Calculated properties

## Nb4W5 in I4/mmm
PBEsol+DMFT results
electronic specific heat coefficient: 12.249 mJ/(mol K²)